First-principles data

C$_{14}$H$_{22}$Cl$_{4}$N$_{4}$ (P$\bar{1}$)
functional: r2SCAN+rVV10
modulus of rigidity (G): 5.4 GPa
elastic modulus: 14.6 GPa
lateral contraction ratio ν: 0.35
mass per unit volume: 1.46 g/cm³
bulk modulus: 14.0 GPa
A^U: 3.6